crystal	symmetry	system	method	heat of formation [eV atom⁻¹]
orthorhombic ScSnSeSCl	Pnma	spin polarisation off	DFT (PBE)	-1.33
orthorhombic Zr(SeO3)F2	Pnma	-	DFT (r2SCAN)	-2.59
cubic Cs2NaSbF6	Fm-3m	-	r²SCAN+rVV10	-2.85
Ga3P2Sb	I-4m2	-	DFT (PBEsol)	-0.25
AcOI	P4/nmm	-	r²SCAN+D4	-3.09
MoSiN2S	P3m1	-	DFT (r2SCAN)	-0.99
YbAuSb	P63mc	-	DFT (PBEsol)	-0.81
hexagonal CsTiBr3	P6_3/mmc	-	PET-OMat-S (machine-learned potential)	-1.54
cubic MoIr3	Pm-3m	-	DFT (r2SCAN)	-0.29
Cs2GeTeSe2	C2/m	-	r²SCAN+rVV10	-0.98
AgCuIn	F-43m	-	revPBE	0.15
tetragonal Li2CdSiTe4	I-42m	-	hybrid DFT (HSE06)	-0.64
triclinic CoMn4Cr3F20	P-1	-	r²SCAN+U	-2.87
tetragonal SrZn2Sb2	P-4m2	-	MACE-MPA-0 (machine-learned potential)	-0.20
tetragonal RuZr3N4	I4/mmm	-	DFT (PBEsol)	-1.32
monoclinic Cu3Mn2Cl10	C2/m	-	DFT (r2SCAN)	-1.03
Li2RuCdSn	R3m	-	r²SCAN+rVV10	-0.15
trigonal SrGaSiH	P3m1	-	DFT (r2SCAN)	-0.51
MoSeTe	Pmma	sheet, 1 layer	PBE+D3(BJ)	-0.35
rhombohedral MgMo2N3	R-3m	-	DFT (r2SCAN)	-0.80
orthorhombic CoZrF7	Cmcm	-	DFT (r2SCAN)	-3.15
orthorhombic Ba2PdP2	Immm	-	DFT (r2SCAN)	-1.11
orthorhombic HfCu2Si2	Cmcm	-	DFT (r2SCAN)	-0.36
AlRhCu2	P4/mmm	-	DFT (PBE)	-0.44
trigonal Li2ThP2	P-3m1	-	r²SCAN+rVV10	-1.21
cubic K3AgBr4	Pm-3m	-	DFT (PBEsol)	-1.41
ScAl2C2	P-3m1	-	DFT (r2SCAN)	-0.44
cubic ThHO	F-43m	-	DFT (PBE)	-2.04
orthorhombic LaTcO2N	Pmc2_1	-	DFT (r2SCAN)	-2.10
tetragonal LiCo2FeO4	I-42m	-	DFT (r2SCAN)	-1.52
trigonal Th3Si4Cl2	P-3m1	-	r²SCAN+rVV10	-1.17
trigonal Pb2SnTeSe2	P-3m1	-	r²SCAN+rVV10	-0.52